DFT results

Task: estimate the PBEsol result for Mn2PtNi5 (Pmmm).
Answer: unit cell volume 91.49 Å³ and number of formula units Z 1

Q: What does PBE give for LiAgS (F-43m)?
A: The unit cell volume (Z = 4) is 216.8 Å³.

Task: estimate the rVV10 result for monoclinic WCr3O12 (Pm).
Answer: unit cell volume (Z = 1) 194.9 Å³ and volume per atom 12.18 Å³

Task: estimate the r²SCAN+rVV10 result for TlCuTe (P21/m).
Answer: unit cell volume (6 atoms) 153.7 Å³ and volume per atom 25.61 Å³